{"formula": "tetragonal S2 V1", "sg": "P42/mnm", "xc": "PET-OMat-S (machine-learned potential)", "unit cell volume (6 atoms) [Å³]": 105.3, "volume per atom [Å³]": 17.55}
{"formula": "orthorhombic Hf1 Se2", "sg": "Pnma", "xc": "PET-MAD-S 1.6 (machine-learned potential)", "unit cell volume [Å³]": 248.2, "number of atoms in the cell": 12}
{"formula": "orthorhombic Al1 Ga1 Y1", "sg": "Pnma", "xc": "r²SCAN", "unit cell volume [Å³]": 245.6, "number of formula units Z": 4, "volume per atom [Å³]": 20.47}
{"formula": "rhombohedral Ba1 Cs1 F3", "sg": "R3c", "xc": "SevenNet-0 (machine-learned potential)", "unit-cell volume (hexagonal axes) [Å³]": 779.2, "number of formula units Z": 6}
{"formula": "tetragonal K2 O2 Zn1", "sg": "I4/mmm", "xc": "SevenNet-0 (machine-learned potential)", "unit-cell volume [Å³]": 212.6, "number of formula units Z": 2, "volume per atom [Å³]": 21.26}
{"formula": "orthorhombic Pb2 Se1 Te1", "sg": "Pmm2", "xc": "SCAN+rVV10", "unit cell volume [Å³]": 127.6, "number of formula units Z": 1}
{"formula": "trigonal Hf2 Pt1 S8 Zr1", "sg": "P3m1", "xc": "rev-vdW-DF2", "cell volume [Å³]": 255.8, "number of formula units Z": 1}
{"formula": "Ti3S3Se2Te", "sg": "P3m1", "xc": "rev-vdW-DF2", "unit cell volume (Z = 1) [Å³]": 188.9}
{"formula": "monoclinic Ba3 Cd2 Sb4", "sg": "C2/m", "xc": "RPBE", "conventional cell volume (Z = 2) [Å³]": 663.6, "volume per atom [Å³]": 36.86}
{"formula": "monoclinic Ca3 Cl3 N1", "sg": "P21/m", "xc": "r²SCAN", "cell volume [Å³]": 313.0, "number of formula units Z": 2}
{"formula": "mullite-type Bi2Al4O9", "xc": "r²SCAN+rVV10", "cell volume [Å³]": 354.3, "number of atoms in the cell": 30}
{"formula": "tetragonal Cu3 O2", "sg": "I41/amd", "xc": "r²SCAN+U", "unit-cell volume (40 atoms) [Å³]": 466.8}
{"formula": "rhombohedral Lu6 O42 Rb8 Sn1 Sr6 Te7", "sg": "R-3", "xc": "r²SCAN", "cell volume V (hexagonal axes, Z = 3) [Å³]": 2896}
{"formula": "Pt2B", "sg": "Pnnm", "xc": "HSE06", "cell volume V [Å³]": 77.70, "number of formula units Z": 2}
{"formula": "hexagonal Ca1 Ge1 Zn1", "sg": "P-6m2", "xc": "r²SCAN", "conventional cell volume [Å³]": 196.4, "number of atoms in the cell": 9}
{"formula": "orthorhombic Bi1 Ca1 Rh1", "sg": "Pnma", "xc": "PET-OMat-S (machine-learned potential)", "unit cell volume [Å³]": 284.6, "number of atoms in the cell": 12, "volume per atom [Å³]": 23.72}